First-principles data

r²SCAN+rVV10 predicts that tantalum tetratelluride (TaTe$_{4}$) [P4/mcc] (remark: has imaginary modes; without LO-TO splitting) has an ω$_{max}$(Γ) of 179 cm-1. r²SCAN+U predicts that Fe$_{2}$Ti$_{3}$WP$_{6}$O$_{24}$ [P1] has an EFG V$_{zz}$ (W) of 4.82 ×10²¹ V/m² and a tungsten electric field gradient (EFG) asymmetry parameter of 0.64. r²SCAN+SOC gives p-type carriers in cubic PMW a peak thermoelectric power factor per relaxation time at 300 K of 15 ×10¹⁰ W/(m K² s), a peak thermoelectric power factor per relaxation time at 600 K of 53 ×10¹⁰ W/(m K² s) and a peak thermoelectric power factor per relaxation time at 900 K of 90 ×10¹⁰ W/(m K² s). r²SCAN predicts that LiHf2Al9 [P4/mmm] has an unsigned quadrupole coupling constant (QCC) of Hf of 227 MHz and a highest NQR transition frequency for Hf of 48.6 MHz. r²SCAN+U gives the (0001) surface of NiPtF6 [R-3] (ending in half a plane of Ni over 3 F) an atom-projected moment m of the Ni atoms closest to the surface of 1.73 μB. r²SCAN gives K$_{3}$NdP$_{2}$O$_{8}$ [P2$_{1}$/m] (remark: 4f levels left out) an E$_{hull}$ of 0.0 meV per atom and a density of 3.74 g/cm³. As measured, it has a density of 3.75 g/cm³ (monoclinic, from lattice constants). r²SCAN+rVV10 predicts that C$_{10}$H$_{18}$BF$_{3}$NO$_{3}$PS [P$\bar{1}$] has an enthalpy of formation of -0.49 eV atom⁻¹. r²SCAN gives VCaNaO$_{4}$ [Cmcm] (remark: without LO-TO splitting) an ω$_{max}$(Γ) of 911 cm-1. r²SCAN predicts that Sr2Pd3AgSb4 [P-4m2] has a plasma frequency of 4.10 eV, a v$_{F}$,rms of 6.70 ×10⁵ m/s, a product of electrical resistivity ρ and carrier mean free path λ of 20.4 ×10⁻¹⁶ Ω m², a lowest free-carrier plasma energy of 3.41 eV, a maximum plasma energy ħω_p of 4.40 eV and a product of resistivity and electron mean free path along the most favourable axis of 17.6 ×10⁻¹⁶ Ω m². r²SCAN predicts that Au$_{5}$Pd$_{3}$ [Cmmm] has a mean atoms-in-molecules (AIM) basin volume for Pd of 15.2 Å³ and a mean atoms-in-molecules (AIM) basin volume for Au of 17.2 Å³. r²SCAN predicts that GaNiY$_{2}$Ge$_{5}$ [Amm2] has a nearest-neighbour Ni–Ge distance of 2.28 Å, a nearest-neighbour Ni–Ga distance of 2.40 Å, a nearest-neighbour Ga–Ge distance of 2.46 Å, a closest Ge–Ge contact distance of 2.51 Å and a nearest-neighbour Y–Ge distance of 2.99 Å. r²SCAN+rVV10 with HSE06 band edges gives C2/c Li3TaO4(001) on F-43m CdS(100) an E$_{v}$(Li$_{3}$TaO$_{4}$) - E$_{v}$(CdS) of -1.39 eV and an E$_{c}$(Li$_{3}$TaO$_{4}$) - E$_{c}$(CdS) of 2.66 eV.